Simulation summary

At the r2SCAN meta-GGA level, orthorhombic LuAlO3 (Pnma, orthorhombic) shows a magnitude of e²qQ/h at the Al site of 1.67 MHz and a highest nuclear quadrupole resonance frequency of aluminum of 0.481 MHz.
At the r²SCAN+U level, Ga2CrMoO6 (C2/c) shows a ΔEf of -2.2 eV/atom.
According to r2SCAN meta-GGA, tetragonal FePtCu2 (I-4m2, tetragonal) has a shear modulus G of 62.8 GPa, a modulus of elasticity of 170 GPa, a Poisson's coefficient ν of 0.35, a mass per unit volume of 12.3 g/cm³, a bulk modulus of 189 GPa and an elastic anisotropy index Aᵁ of 1.1.
At the HISS level, orthorhombic ZrSi2 (Cmcm, orthorhombic) shows a minimum optical phonon frequency ω_min at the Γ point (imaginary modes negative) of 161.8 1/cm.
At the r²SCAN+rVV10 level, triclinic C16H15NOS (P1, triclinic) shows an electron occupation of the 2p subshell per nitrogen atom of 3.5, a N 2p-band center vs. VBM (occupied states) of -4.11 eV, an electron occupation of the 3p subshell per sulfur atom of 3.7 and a S 3p-band center vs. VBM (occupied states) of -3.96 eV.
At the r²SCAN+rVV10 and r²SCAN level, orthorhombic BaSc2Te4 (Pnma, orthorhombic) shows an average LO phonon energy of 26 meV.
At the r2SCAN meta-GGA level, tetragonal ordered SrPt2In0.5Ga1.5 (P-4m2, tetragonal) shows a C11 of 134 GPa, a C12 of 67.6 GPa, a C13 of 96.1 GPa, a C33 of 134 GPa, a C44 of 30.6 GPa and a C66 of 1.5 GPa.
According to HISS, triclinic Hg6S2Te3Se (P1, triclinic) has a calculated band gap of 0.3 eV.